## Zr<sub>5</sub>Al<sub>3</sub>N in No. 193
DFT (r2SCAN) results
abs. cross section per particle volume (small sphere in water, 400–700 nm): 16 μm²/μm³
abs. cross section per particle volume (small sphere in water, 700–1350 nm): 4.7 μm²/μm³

## Fe<sub>2</sub>Al<sub>3</sub>Si<sub>3</sub> in No. 14
DFT (r2SCAN) results
abs. cross section per particle volume (small sphere in water, 400–700 nm): 6.6 μm²/μm³
abs. cross section per particle volume (small sphere in water, 700–1350 nm): 3.1 μm²/μm³

## SmPd₂Si in #62
DFT (r2SCAN) results
abs. cross section per particle volume (small sphere in water, 400–700 nm): 17 μm²/μm³
abs. cross section per particle volume (small sphere in water, 700–1350 nm): 4.7 μm²/μm³

## Nb4CTe5 in C2/m
DFT (r2SCAN) results
abs. cross section per particle volume (small sphere in water, 400–700 nm): 12 μm²/μm³
abs. cross section per particle volume (small sphere in water, 700–1350 nm): 5.7 μm²/μm³

## BaAg<sub>2</sub>Al<sub>5</sub> in No. 71
DFT (r2SCAN) results
abs. cross section per particle volume (small sphere in water, 400–700 nm): 11 μm²/μm³
abs. cross section per particle volume (small sphere in water, 700–1350 nm): 4.7 μm²/μm³

## ThNiPH in P4/nmm
DFT (r2SCAN) results
abs. cross section per particle volume (small sphere in water, 400–700 nm): 17 μm²/μm³
abs. cross section per particle volume (small sphere in water, 700–1350 nm): 2.4 μm²/μm³

## Ti<sub>3</sub>Au<sub>2</sub>Ga in No. 123
DFT (r2SCAN) results
abs. cross section per particle volume (small sphere in water, 400–700 nm): 17 μm²/μm³
abs. cross section per particle volume (small sphere in water, 700–1350 nm): 6.5 μm²/μm³

## La<sub>2</sub>Cu<sub>15</sub>Zn<sub>2</sub> in No. 166
DFT (r2SCAN) results
abs. cross section per particle volume (small sphere in water, 400–700 nm): 21 μm²/μm³
abs. cross section per particle volume (small sphere in water, 700–1350 nm): 2.8 μm²/μm³

## Mg<sub>8</sub>NiPt<sub>2</sub> in No. 71
DFT (r2SCAN) results
abs. cross section per particle volume (small sphere in water, 400–700 nm): 20 μm²/μm³
abs. cross section per particle volume (small sphere in water, 700–1350 nm): 4.2 μm²/μm³

## CaZn9In2 in R-3m
DFT (r2SCAN) results
abs. cross section per particle volume (small sphere in water, 400–700 nm): 6.2 μm²/μm³
abs. cross section per particle volume (small sphere in water, 700–1350 nm): 2.0 μm²/μm³

## Hf<sub>2</sub>RhPt in No. 26
DFT (r2SCAN) results
abs. cross section per particle volume (small sphere in water, 400–700 nm): 12 μm²/μm³
abs. cross section per particle volume (small sphere in water, 700–1350 nm): 6.3 μm²/μm³

## Hf<sub>2</sub>Rh<sub>2</sub>In in No. 127
DFT (r2SCAN) results
abs. cross section per particle volume (small sphere in water, 400–700 nm): 14 μm²/μm³
abs. cross section per particle volume (small sphere in water, 700–1350 nm): 5.4 μm²/μm³